{"formula": "MgPd5Zn2", "sg": "I4/mmm, tetragonal", "xc": "r²SCAN", "unit-cell parameter a [Å]": 4.111, "c lattice constant [Å]": 13.81, "ρ [g/cm^3]": 9.778, "nearest-neighbor distance averaged over all atoms [Å]": 2.638, "min. internuclear distance [Å]": 2.591}
{"formula": "ScIr2PdB", "sg": "P4/mmm, tetragonal", "case": "Ir-193 Moessbauer spectrometry", "xc": "r²SCAN", "δ(Ir) relative to metallic Ir [mm/s]": -0.31}
{"formula": "L21 TmAu2In", "xc": "r²SCAN", "real part ε1 of the complex permittivity for 633 nm light": -20, "ε″(633 nm)": 11}
{"formula": "KPt2S3", "sg": "R-3m, rhombohedral", "xc": "r²SCAN + SOC", "remark": "The undoped crystal's own electrons and holes change the coefficient by 10 μV/K or more up to 10¹⁸ per cm³ at 900 K, and the second set's often at heavier doping and lower temperature too. Those values hang on the gap, and on giving electrons and holes the same relaxation time. r2SCAN usually makes a gap too narrow. HSE06 gives these bands a gap of 2.03 eV", "intrinsic σ/τ along the a axis at 900 K [×10¹⁸ per Ω m s]": 0.0076, "c-axis electrical conductivity per relaxation time σ/τ of the undoped material at 900 K [×10¹⁸ per Ω m s]": 0.0029}
{"formula": "BeV2O6", "sg": "P3212", "xc": "HSE", "HSE06 Young's modulus [GPa]": 61, "elastic shear modulus [GPa]": 24, "B [GPa]": 39, "minimum shear modulus [GPa]": 19.1}
{"formula": "NaCrCl4", "sg": "C2/c, monoclinic", "xc": "r²SCAN+U+rVV10 shifted to the HSE06 gap", "refractive index extrapolated to infinite wavelength": 1.82, "ion-clamped dielectric constant": 3.30, "refractive index at a wavelength of 589 nm": 1.87, "Δn(λ → ∞)": 0.059, "Δn(589 nm)": 0.070, "νd": 22}
{"formula": "H-type La2Si2O7", "case": "ε = +1.5% along [010], all other strain components zero", "xc": "r²SCAN", "static dielectric constant κ": 14.5}
{"formula": "SrIn2P2", "sg": "P63/mmc, hexagonal", "xc": "r²SCAN+rVV10 shifted to the HSE06 gap", "computed absorption onset relative to the band gap [eV]": 0.29, "absorption threshold for vertical transitions at α = 10 μm⁻¹ [eV]": 2.70, "optical absorption coefficient for vertical transitions at a wavelength of 589 nm [per μm]": 3.0, "ideal solar cell efficiency η (thickness L = 0.5 μm, direct absorption) [%]": 24.3}